DFT results

| Crystal | Symmetry | System | Theory | Result |
|---|---|---|---|---|
| CoCuGeIr | No. 216 | - | r2SCAN | interband ε_2 at 3 eV 9.9; interband ε_2 at 5 eV 9.3 |
| Ru2TaTi3 | No. 123 | neutral tantalum antisite on the ruthenium site (TaRu), supercell size: 24 atoms, reference: pure elements | r²SCAN+SOC | energy of formation 2.58 eV |
| AlB12C2 | No. 8 | - | r2SCAN | calculated direct band gap 0.63 eV |
| Al5CoLa | No. 123 | - | r2SCAN | bare intraband plasma frequency ħω_p 4.35 eV; lowest principal unscreened plasma frequency 2.47 eV; lowest volume plasmon energy E_p 14.95 eV; solar absorptance α_s (opaque) 45 %; daylight transmittance of a 10 nm film 19 %; hyperbolic bandwidth 0.00 eV |
| HfMgO3 | No. 148 | - | r2SCAN | volume 11.3 Å^3/atom |
| ScZrCu3 | C2/m | - | r2SCAN | intraband plasma frequency 2.28 eV; Fermi velocity v_F (rms) 2.73 ×10⁵ m/s; electrical resistivity times electron MFP 27.0 ×10⁻¹⁶ Ω m²; smallest intraband plasma frequency 1.94 eV; maximum Drude plasma frequency 2.50 eV; product of resistivity and electron mean free path along the most favourable axis 22.0 ×10⁻¹⁶ Ω m² |
| ordered K0.5Rb0.5BrF | No. 107 | - | r2SCAN | volume 25.4 Å^3/atom |
| P6_3mc AlN(10-10)/P6_3/mmc LiO(10-10) interface | - | - | r²SCAN+rVV10 | work of separation W_sep 1.12 J m-2; shortest film–substrate distance 1.84 angstrom; interface dipole potential 2.26 eV |